Computed values

Compound, Space group, Functional, Result
SeSiZn3, P3m1, DFT-LDA, unit-cell volume 90.59 Å³; number of formula units Z 1
Au6SnSb, Fm-3m, mBEEF, volume of the unit cell (32 atoms) 595.2 Å³
F5LiPtRb2, P4/mmm, r²SCAN+rVV10, volume of the unit cell (Z = 1) 136.4 Å³
Mg3CdTe3S, R3m, GGA-PBEsol, volume of the conventional unit cell (hexagonal axes) 733.8 Å³; number of atoms in the cell 24
zinc-blende cadmium telluride, -, Stillinger-Weber (force field), volume of the unit cell (Z = 4) 275.4 Å³; volume per atom 34.43 Å³
K3Ce3InS8, R-3m, r²SCAN+rVV10, unit-cell volume (hexagonal axes) 1272 Å³; number of formula units Z 3
BaCoRhSiSn, Imm2, r²SCAN, unit-cell volume 219.0 Å³; number of formula units Z 2; volume per atom 21.90 Å³
PtTi4, R-3m, r²SCAN+SOC, volume of the conventional unit cell (hexagonal axes) 240.5 Å³; number of atoms in the cell 15
N5Nb2Ta3, Amm2, MACE-MPA-0 (machine-learned potential), cell volume 217.9 Å³; number of formula units Z 2
Nd2O9Zr3, P-1, r²SCAN, volume of the unit cell (28 atoms) 366.0 Å³; volume per atom 13.07 Å³
Bi3Pb4Te9, R-3m, r²SCAN, volume of the unit cell (hexagonal axes) 1712 Å³; number of atoms in the cell 48
Ag3Cd6SrZn, Amm2, r²SCAN, volume of the conventional unit cell (Z = 2) 484.8 Å³; volume per atom 22.04 Å³
Ga2IrZn, P42/mnm, r²SCAN, unit cell volume (16 atoms) 280.5 Å³
AlLa2Te, Cmcm, r²SCAN, volume of the conventional unit cell 519.5 Å³; number of formula units Z 4
PtSe2Br6, P-1, r²SCAN+rVV10, volume of the conventional unit cell (Z = 1) 270.5 Å³; volume per atom 30.06 Å³
GeO6RuY, P312, r²SCAN, conventional cell volume (9 atoms) 106.7 Å³